First-principles data

Q: What does r2SCAN give for tetragonal AuPt3Sc2Si4 (P-4m2, no. 115)?
A: The (ρλ)_max (worst transport axis) is 20.3 ×10⁻¹⁶ Ω m².

Task: estimate the r2SCAN result for BaPdCu (P-6m2).
Answer: (ρλ)_max (worst transport axis) 44.8 ×10⁻¹⁶ Ω m²